Sr2La2O5 in Cmce was studied in r2SCAN, harmonic, at constant volume, where its harmonic heat capacity CV at 298 K (r2SCAN) equals 198.0 J/(mol K).

Within r2SCAN, harmonic, at constant volume, orthorhombic Zr₃FeN in No. 63 is found to have a harmonic heat capacity CV at 298 K (r2SCAN) of 111.0 J/(mol K).

Within r2SCAN+rVV10, harmonic, at constant volume, NiAs-type ScTe in P63/mmc is found to have a harmonic heat capacity CV at 298 K (r2SCAN) of 47.6 J/(mol K).

L12 Ni3Ge in Pm-3m was studied in r2SCAN, harmonic, at constant volume, where its harmonic heat capacity CV at 298 K (r2SCAN) equals 92.4 J/(mol K).

Within r2SCAN, harmonic, at constant volume, rhombohedral PbPt₄Rh₃O₈ in No. 166 is found to have a harmonic heat capacity CV at 298 K (r2SCAN) of 306 J/(mol K).

rhombohedral Zr₂MnFe₃ in No. 166 was studied in r2SCAN, harmonic, at constant volume, where its harmonic heat capacity CV at 298 K (r2SCAN) equals 138.6 J/(mol K).

monoclinic La₂Pt₄In₃ in No. 12 was studied in r2SCAN, harmonic, at constant volume, where its harmonic heat capacity CV at 298 K (r2SCAN) equals 219.6 J/(mol K).

orthorhombic HoAsSe in No. 62 was studied in r2SCAN, harmonic, at constant volume, where its harmonic heat capacity CV at 298 K (r2SCAN) equals 72.0 J/(mol K).

Within r2SCAN, harmonic, at constant volume, orthorhombic ZrTaP in No. 62 is found to have a harmonic heat capacity CV at 298 K (r2SCAN) of 67.5 J/(mol K).

monoclinic Al₂Si₂O₇ in No. 15 was studied in r2SCAN, harmonic, at constant volume, where its harmonic heat capacity CV at 298 K (r2SCAN) equals 165 J/(mol K).

orthorhombic Hf₄Be₂GeSiTe₂ in No. 25 (element: Ge) was studied in r2SCAN+rVV10, harmonic, at constant volume, where its harmonic heat capacity CV at 298 K (r2SCAN) equals 216 J/(mol K).

Within r2SCAN, harmonic, at constant volume, tetragonal Sr₁₇LaCoTi₆Ge₂O₃₆ in No. 107 is found to have a harmonic heat capacity CV at 298 K (r2SCAN) of 1285 J/(mol K).

Within r2SCAN, harmonic, at constant volume, hexagonal Ba₂Rh₁₂Sb₇ in No. 174 is found to have a harmonic heat capacity CV at 298 K (r2SCAN) of 502 J/(mol K).

Within r2SCAN, harmonic, at constant volume, trigonal Ca₇PbPd₈Te₈O₄₈ in No. 147 (element: Pb) is found to have a harmonic heat capacity CV at 298 K (r2SCAN) of 1310 J/(mol K).

Within r2SCAN, harmonic, at constant volume, tetragonal LiTiO₂ in No. 141 is found to have a harmonic heat capacity CV at 298 K (r2SCAN) of 74.4 J/(mol K).

monoclinic NaSb in No. 14 was studied in r2SCAN, harmonic, at constant volume, where its harmonic heat capacity CV at 298 K (r2SCAN) equals 48.6 J/(mol K).

Bi2OSe2 in P4/nmm was studied in r2SCAN+D4, harmonic, at constant volume, where its harmonic heat capacity CV at 298 K (r2SCAN) equals 117.5 J/(mol K).

tetragonal RbZn₄P₃ in No. 123 was studied in r2SCAN, harmonic, at constant volume, where its harmonic heat capacity CV at 298 K (r2SCAN) equals 186.4 J/(mol K).

cubic Ag₆MnTaSe₈ in No. 216 was studied in r2SCAN, harmonic, at constant volume, where its harmonic heat capacity CV at 298 K (r2SCAN) equals 382 J/(mol K).

Within r2SCAN, harmonic, at constant volume, inverse perovskite La₃SnN is found to have a harmonic heat capacity CV at 298 K (r2SCAN) of 119.0 J/(mol K).

monoclinic Tl₂Ti₂O₅ in No. 12 was studied in r2SCAN, harmonic, at constant volume, where its harmonic heat capacity CV at 298 K (r2SCAN) equals 180.9 J/(mol K).

Within r2SCAN, harmonic, at constant volume, tetragonal Mn₄N₃ in No. 139 is found to have a harmonic heat capacity CV at 298 K (r2SCAN) of 142.1 J/(mol K).

Within r2SCAN, harmonic, at constant volume, cubic Ba₂MgMoO₆ in No. 225 is found to have a harmonic heat capacity CV at 298 K (r2SCAN) of 199 J/(mol K).

Within r2SCAN, harmonic, at constant volume, FeAlSi in Fdd2 is found to have a harmonic heat capacity CV at 298 K (r2SCAN) of 63.6 J/(mol K).